| Formula | Symmetry | Method | Result |
|---|---|---|---|
| BeFe2(TeO3)4 | I-42d, #122 | r2SCAN+U | cell volume V 1167 Å³; number of atoms in the cell 76; volume per atom 15.36 Å³ |
| ZrAuInSn | Pmmm, #47 | DFT-r2SCAN | cell volume V (Z = 1) 83.44 Å³; volume per atom 20.86 Å³ |
| Rb2Tb2ZrS6 | C2/m, #12 | r2SCAN+rVV10 | cell volume V (22 atoms) 618.6 Å³ |
| Ca4As2HI | R-3m, #166 | MS-B86bl | cell volume V (hexagonal axes, Z = 3) 673.2 Å³; volume per atom 28.05 Å³ |
| VMoS4 | P-6m2, #187 | r2SCAN+rVV10 | cell volume V (Z = 1) 107.2 Å³; volume per atom 17.87 Å³ |
| CdHf3N4 | Pm-3m, #221 | rSCAN | cell volume V (Z = 1) 94.78 Å³; volume per atom 11.85 Å³ |
| InGaZnO4 | Imma | optB88-vdW+U | cell volume V (28 atoms) 324.4 Å³ |
| Ga6NP4As | R3, #146 | DFT-HSE06 | cell volume V (hexagonal axes, Z = 3) 680.9 Å³ |
| BS | Fmm2 | HSE06+D3 | cell volume V 218.9 Å³; number of atoms in the cell 16 |
| Fe2Co4AlSi | R-3m, #166 | DFT-r2SCAN | cell volume V (hexagonal axes, Z = 3) 267.4 Å³ |
| LiCu2SbS4 | I-42m | HSE06+D3 | cell volume V (16 atoms) 307.8 Å³ |
| ZnTe | F-43m | PBE+D3(BJ) | cell volume V 232.4 Å³; number of formula units Z 4 |